Computed values

Formula  Symmetry  Functional  Remark  Result
CuAl  P2/m  LDA  -  unit-cell volume 76.63 Å³; number of atoms in the cell 6; volume per atom 12.77 Å³
CaTiF6  C2/m  mBEEF  -  cell volume V 284.4 Å³; number of atoms in the cell 16
TaAl2  Cmmm  HSE06  -  unit cell volume 191.4 Å³; number of formula units Z 4
In2W3O12  Pbcn  AM05  -  cell volume (Z = 4) 1298 Å³
MgZr2SnO6  P-1  r2SCAN+rVV10  -  cell volume 1012 Å³; number of formula units Z 8; volume per atom 12.65 Å³
ordered Rb0.5Li2.5Bi  P3m1  r2SCAN+D3(BJ)  -  unit cell volume 213.4 Å³; number of atoms in the cell 8; volume per atom 26.68 Å³
NaTl3Fe2Cl8  C2  r2SCAN+U+rVV10  -  unit-cell volume (28 atoms) 775.6 Å³
S (sulfur)  P3121  rSCAN  -  volume of the unit cell 81.45 Å³; number of atoms in the cell 3
LiBeSi  P-6m2  r2SCAN  -  conventional cell volume (Z = 3) 114.9 Å³; volume per atom 12.77 Å³
La3HfBi5  P63/mcm  r2SCAN+rVV10  -  volume of the unit cell 542.5 Å³; number of atoms in the cell 18
K3NaHf2S6  C2/m  r2SCAN  -  cell volume V (24 atoms) 570.7 Å³
Sr2CoRuO6  C2  r2SCAN  -  cell volume (40 atoms) 479.6 Å³; volume per atom 11.99 Å³
NiCu3In2  P-3m1  HSE06  -  cell volume V (6 atoms) 87.96 Å³
AlIn3PAs3  Amm2  PW91  -  unit cell volume 431.2 Å³; number of formula units Z 2
YMg5Au2  Immm  r2SCAN  -  volume of the conventional unit cell (16 atoms) 347.7 Å³
Pb7MnGa16Te16Se16  C2  HSEsol  -  volume of the unit cell 3214 Å³; number of atoms in the cell 112
chalcopyrite copper aluminum ditelluride  -  BEEF-vdW  -  cell volume V (16 atoms) 459.4 Å³
Sb2B2P3As  P3m1  PBEsol  -  conventional cell volume (8 atoms) 141.0 Å³
In3Ga4SbAs6  Cm  GFN1-xTB (tight binding)  -  cell volume 701.7 Å³; number of atoms in the cell 28
Ga3AlN4  P-43m  PBEsol  -  cell volume V (8 atoms) 89.09 Å³
Ag2HgPbTe4  I-42m  r2SCAN  -  volume of the unit cell 557.4 Å³; number of atoms in the cell 16; volume per atom 34.83 Å³
PtPbF6  R-3  optB88-vdW  -  unit-cell volume (hexagonal axes, Z = 3) 377.6 Å³
GeSn11  P31m  GFN1-xTB (tight binding)  -  unit cell volume (12 atoms) 398.9 Å³
SrFe12O19 (strontium hexaferrite)  P63/mmc  r2SCAN+D3  D3 may have made this false  unit-cell volume 678.4 Å³; number of atoms in the cell 64; volume per atom 10.60 Å³
WB26N27  Cm  r2SCAN+rVV10  -  unit cell volume (108 atoms) 967.7 Å³
WRu2Al  Fm-3m  PBE  -  cell volume 230.1 Å³; number of atoms in the cell 16; volume per atom 14.38 Å³
LiPd5PtCd  P4/mmm  r2SCAN  -  cell volume V 120.6 Å³; number of formula units Z 1; volume per atom 15.07 Å³
ScGa7Al2O15  R-3  r2SCAN  -  unit cell volume (hexagonal axes, 150 atoms) 1446 Å³
CuPt-ordered GaAlAs2  -  PBE+rVV10L  -  unit-cell volume (hexagonal axes) 280.8 Å³; number of formula units Z 3
Ca2N (dicalcium nitride)  R-3m  r2SCAN+rVV10, at 300 K with vibrations  -  unit cell volume (hexagonal axes, Z = 3) 215.7 Å³
Sm3Mn4Sn4  Immm  r2SCAN  -  conventional cell volume 510.0 Å³; number of formula units Z 2
MgPd2Sb  Fm-3m  r2SCAN  -  volume of the conventional unit cell (Z = 4) 273.4 Å³